r2SCAN predicts that Hg5Se3Te2 [Imm2] has a V/N of 31.8 Å3/atom.

r²SCAN+U gives PuCd$_2$NaO$_6$ [R3] an energy above the convex hull of 86 meV/atom and a ρ of 7.09 g/cm^3.

LDA gives Mg$_2$SnF$_6$ [P$\bar{6}$2m] (+0.5% uniaxial strain parallel to [0001]) a V/N of 12.9 Å3/atom.

r2SCAN gives Zn$_3$Ir$_2$RhY$_3$ [P$\bar{6}$2m] a ρλ product along the least favorable axis of 21.0 ×10⁻¹⁶ Ω m².

r2SCAN gives TaRh$_3$ on an AlN(000$\bar{1}$) substrate an interfacial energy of 2.39 J/m².

r²SCAN+U+rVV10 gives Ca2MnF6 [P42/mnm] an E$_f$ of -3.76 eV per atom.

r²SCAN + spin-orbit coupling predicts that PdGeSeS$_2$ [C2/m] (remark: The undoped crystal's own electrons and holes change the coefficient by 10 μV/K or more up to 10¹⁸ per cm³ at 900 K, and the second set's often at heavier doping and lower temperature too. Those values hang on the gap, and on giving electrons and holes the same relaxation time. r2SCAN usually makes a gap too narrow) has a largest principal value of the undoped σ/τ tensor at 600 K of 4.9e-05 ×10¹⁸ per Ω m s, a largest principal value of the undoped σ/τ tensor at 900 K of 0.0060 ×10¹⁸ per Ω m s, a σ/τ (no doping, second principal direction, T = 600 K) of 3.9e-05 ×10¹⁸ per Ω m s and a σ/τ (no doping, second principal direction, T = 900 K) of 0.0040 ×10¹⁸ per Ω m s.

r²SCAN+rVV10 with HSE06 band edges predicts that a Va$_{O}$ center in V$_2$O$_5$ (vanadium pentoxide) [Pnma] (Wyckoff position 4c at (0.29, 0.25, 0.88), chemical potentials set by the host's decomposition phases) (remark: further charges may be stable) has a ΔH$_f$ (E$_F$ = E$_{VBM}$ + E$_g$/2) of -0.45 eV.

r2SCAN predicts that Pt$_3$Pd$_2$Y [P6/mmm] has a bulk modulus B of 186 GPa.

r2SCAN gives Rh$_2$NiYSi$_2$ [Imma] a bandwidth of hyperbolic dispersion of 0.00 eV and an avg. Im ε$_{inter}$ for λ from 800 to 2500 nm of 28.

r2SCAN predicts that BaPbB$_2$O$_6$ [R$\bar{3}$] has a bulk modulus B of 96 GPa.

r²SCAN+rVV10 predicts that Bi$_4$Pd$_3$CaSr$_2$ [P$\bar{4}$m2] has a mean Bader basin volume V$_{Bader}$ of Sr of 21.2 Å3, a mean Bader basin volume V$_{Bader}$ of Ca of 14.4 Å3, a mean Bader basin volume V$_{Bader}$ of Pd of 26.3 Å3 and a mean Bader basin volume V$_{Bader}$ of Bi of 33.8 Å3.

r2SCAN gives Tl$_2$Zn(H$_2$P$_2$O$_7$)$_2$·2H$_2$O [P$\bar{1}$] a modulus of elasticity in shear of 11.3 GPa, a modulus of elasticity of 29.3 GPa, a Poisson's ratio σ of 0.29, a ρ of 3.87 g/cm^3, a bulk modulus (K) of 22.4 GPa and an elastic anisotropy (universal index) of 2.3.

MACE-MPA-0+D3(BJ) (machine-learned potential) gives Cd$_3$MgS$_2$TeSe [Cm] an E$_f$ of -0.72 eV per atom.

Boltzmann equation in r²SCAN+U predicts that Cu$_2$O$_3$ (copper(III) oxide) [R$\bar{3}$c] has a wave-like tunneling fraction of the lattice thermal conductivity at 300 K from the Boltzmann transport equation with r2SCAN+U of 1.00 % and a mean fractional phonon linewidth ⟨Γ/ω⟩ at T = 300 K from r²SCAN+U of 0.8 %.

r²SCAN+U+rVV10 predicts that FeCl$_2$ (ferrous chloride) [C2/m] has a zz component of the Fe electric-field-gradient tensor in its principal axis system of 20.3 ×10²¹ V/m², an asymmetry parameter of the electric field gradient at Fe of 0.10, a zz component of the Cl electric-field-gradient tensor in its principal axis system of -2.56 ×10²¹ V/m², an asymmetry parameter of the electric field gradient at Cl of 0.21, a magnitude of e²qQ/h at the Cl site of 5.06 MHz and a highest ν$_{NQR}$(Cl) of 2.55 MHz.

r2SCAN predicts that PtCaSb [P$\bar{6}$m2] has a λ$_{dip}$ (reflectance) of 730 nm and a reflectance at the local minimum of the reflection spectrum of 35 %.

r2SCAN gives AlY$_2$Si [Amm2] a mean Bader basin volume V$_{Bader}$ of Y of 17.9 Å3, a mean Bader basin volume V$_{Bader}$ of Al of 24.3 Å3 and a mean Bader basin volume V$_{Bader}$ of Si of 33.7 Å3.

r²SCAN+rVV10 gives C$_2$H$_8$Cl$_3$CuN (dimethylammonium trichlorocuprate) [P$\bar{1}$] an electron effective mass m* of 7.60 m_0.

HSE06 gives tetragonal lead titanate [P4mm] ([110], [001] shear strain component = +3%) a nearest-neighbor distance averaged over all atoms of 1.958 Å, a shortest Ti nearest-neighbour distance of 1.716 Å and a longest Ti–neighbour distance in the first coordination sphere of 1.990 Å.

HSE06 predicts that a v$_{Cu}$ center in TiCu$_2$Se$_3$ [C2/m] (crystallographic site 4i, (x, y, z) = (0.29, 0, 0.56)) has a trap level E$_t$ − E$_v$ (1−/0) of 0.03 eV and a trap depth E$_c$ − E$_t$ (1−/0) of 0.81 eV.

r2SCAN predicts that Ti2Ir [I4/mmm] has a modulus of elasticity in shear of 107 GPa, a modulus of elasticity of 271 GPa, a Poisson's ratio σ of 0.27, a ρ of 10.5 g/cm^3, a bulk modulus (K) of 194 GPa and an elastic anisotropy (universal index) of 0.22.

r2SCAN predicts that Zn$_2$CdMgTe$_4$ [P$\bar{4}$2m] has a ρ of 5.133 g/cm^3, a nearest-neighbor distance averaged over all atoms of 2.703 Å, a unit-cell edge length a of 6.281 Å, a unit-cell parameter c of 6.378 Å and a mean interatomic distance between tellurium and its 4 nearest neighbouring atoms of 2.736 Å.

r²SCAN + spin-orbit coupling predicts that AlSr$_2$SiP [P2$_1$/m] (remark: The undoped crystal's own electrons and holes change the coefficient by 10 μV/K or more up to 10¹⁸ per cm³ at 600 K and up to 10¹⁹ at 900 K, and the second set's often at heavier doping and lower temperature too. Those values hang on the gap, and on giving electrons and holes the same relaxation time. r2SCAN usually makes a gap too narrow. HSE06 gives these bands a gap of 0.73 eV) has a carrier concentration n = p in the undoped material at 300 K of 4.5e+15 cm⁻³, a carrier concentration n = p in the undoped material at 600 K of 1e+18 cm⁻³ and a carrier concentration n = p in the undoped material at 900 K of 8.6e+18 cm⁻³.